We ran r2SCAN meta-GGA on ZnO (R3m) and found that its strongest infrared line is 395 cm-1, its strongest infrared line's intensity is 666 km/mol, its total infrared intensity is 1011 km/mol and its highest polar longitudinal frequency is 564 cm-1. In experiments on ZnO (wurtzite, P63mc), the zone-centre LO phonon is 588 cm⁻¹ (298 K, E1, Raman).

We ran r2SCAN meta-GGA on AgPS3 (C2/m) and found that its strongest infrared line is 484 cm-1, its strongest infrared line's intensity is 768 km/mol, its total infrared intensity is 1724 km/mol and its highest polar longitudinal frequency is 636 cm-1.

We ran r²SCAN+rVV10 and r²SCAN on KP (P212121) and found that its strongest infrared line is 161 cm-1, its strongest infrared line's intensity is 45.0 km/mol, its total infrared intensity is 225 km/mol and its highest polar longitudinal frequency is 374 cm-1.

We ran r2SCAN meta-GGA on LaAlMoO6 (P312) and found that its strongest infrared line is 485 cm-1, its strongest infrared line's intensity is 2952 km/mol, its total infrared intensity is 11225 km/mol and its highest polar longitudinal frequency is 786 cm-1.

We ran r²SCAN+rVV10 and r²SCAN on PdPt3S8 (R-3m) and found that its strongest infrared line is 317 cm-1, its strongest infrared line's intensity is 1193 km/mol, its total infrared intensity is 1469 km/mol and its highest polar longitudinal frequency is 333 cm-1.

When BiCuOSe (P4/nmm) is calculated with r2SCAN meta-GGA, the strongest infrared line is 251 cm-1, the strongest infrared line's intensity is 1842 km/mol, the total infrared intensity is 4306 km/mol and the highest polar longitudinal frequency is 494 cm-1.

We ran r²SCAN+rVV10 and r²SCAN on Pb2Fe(CN)6 (P-3) and found that its strongest infrared line is 2072 cm-1, its strongest infrared line's intensity is 6034 km/mol, its total infrared intensity is 11000 km/mol and its highest polar longitudinal frequency is 2112 cm-1.

We ran r²SCAN+rVV10 and r²SCAN on olivine-type Ca2SiSe4 and found that its strongest infrared line is 436 cm-1, its strongest infrared line's intensity is 369 km/mol, its total infrared intensity is 2081 km/mol and its highest polar longitudinal frequency is 462 cm-1.

We ran r2SCAN meta-GGA on orthorhombic Cs2MoO4 and found that its strongest infrared line is 830 cm-1, its strongest infrared line's intensity is 818 km/mol, its total infrared intensity is 2738 km/mol and its highest polar longitudinal frequency is 908 cm-1.

When ZnGaON (Pca21) is calculated with r2SCAN meta-GGA, the strongest infrared line is 456 cm-1, the strongest infrared line's intensity is 692 km/mol, the total infrared intensity is 2737 km/mol and the highest polar longitudinal frequency is 716 cm-1.

When Bi6WO12 (R-3) is calculated with r2SCAN meta-GGA, the strongest infrared line is 579 cm-1, the strongest infrared line's intensity is 6240 km/mol, the total infrared intensity is 27718 km/mol and the highest polar longitudinal frequency is 689 cm-1.

We ran r2SCAN meta-GGA on low-cristobalite AlPO4 and found that its strongest infrared line is 1111 cm-1, its strongest infrared line's intensity is 1046 km/mol, its total infrared intensity is 4412 km/mol and its highest polar longitudinal frequency is 1259 cm-1.

We ran r²SCAN+U and HSE06 on Ca2TiTaO6 (P21/m) and found that its strongest infrared line is 226 cm-1, its strongest infrared line's intensity is 1660 km/mol, its total infrared intensity is 12192 km/mol and its highest polar longitudinal frequency is 785 cm-1.

When Ti2Ni2InBi (I-42d) is calculated with r2SCAN meta-GGA, the strongest infrared line is 234 cm-1, the strongest infrared line's intensity is 1026 km/mol, the total infrared intensity is 2642 km/mol and the highest polar longitudinal frequency is 274 cm-1.

When CoCrO4 (Cmcm) is calculated with r²SCAN+U and HSE06, the strongest infrared line is 789 cm-1, the strongest infrared line's intensity is 1586 km/mol, the total infrared intensity is 4074 km/mol and the highest polar longitudinal frequency is 1017 cm-1.

We ran r²SCAN+rVV10 and r²SCAN on BaSrHfS4 (I4mm) and found that its strongest infrared line is 386 cm-1, its strongest infrared line's intensity is 1674 km/mol, its total infrared intensity is 5162 km/mol and its highest polar longitudinal frequency is 443 cm-1.

We ran r²SCAN+rVV10 and r²SCAN on CsDyCdSe3 (Cmcm) and found that its strongest infrared line is 113 cm-1, its strongest infrared line's intensity is 332 km/mol, its total infrared intensity is 937 km/mol and its highest polar longitudinal frequency is 222 cm-1.

We ran r²SCAN+U+rVV10 and HSE06 on MnSn2(BO3)2 (C2/m) and found that its strongest infrared line is 1295 cm-1, its strongest infrared line's intensity is 3390 km/mol, its total infrared intensity is 8664 km/mol and its highest polar longitudinal frequency is 1403 cm-1.

When LiCoAsO4 (Pnma) is calculated with r²SCAN+U and HSE06, the strongest infrared line is 746 cm-1, the strongest infrared line's intensity is 564 km/mol, the total infrared intensity is 3545 km/mol and the highest polar longitudinal frequency is 907 cm-1.

When HfGeTe4 (Cmc21) is calculated with r²SCAN+rVV10 and r²SCAN, the strongest infrared line is 177 cm-1, the strongest infrared line's intensity is 170 km/mol, the total infrared intensity is 611 km/mol and the highest polar longitudinal frequency is 230 cm-1.

When Mg2BN2Br (C2/c) is calculated with r2SCAN meta-GGA, the strongest infrared line is 1750 cm-1, the strongest infrared line's intensity is 2013 km/mol, the total infrared intensity is 4300 km/mol and the highest polar longitudinal frequency is 1832 cm-1.

We ran r2SCAN meta-GGA on CuInHfS3 (Cmcm) and found that its strongest infrared line is 144 cm-1, its strongest infrared line's intensity is 1147 km/mol, its total infrared intensity is 3284 km/mol and its highest polar longitudinal frequency is 323 cm-1.

When KP4N7 (Pnma) is calculated with r2SCAN meta-GGA, the strongest infrared line is 1185 cm-1, the strongest infrared line's intensity is 3673 km/mol, the total infrared intensity is 17266 km/mol and the highest polar longitudinal frequency is 1360 cm-1.

When CdTe (P6422) is calculated with r²SCAN+rVV10 and r²SCAN, the strongest infrared line is 141 cm-1, the strongest infrared line's intensity is 176 km/mol, the total infrared intensity is 324 km/mol and the highest polar longitudinal frequency is 168 cm-1. Experiment gives CdTe (F-43m) a zone-centre LO phonon of 169.1 cm⁻¹.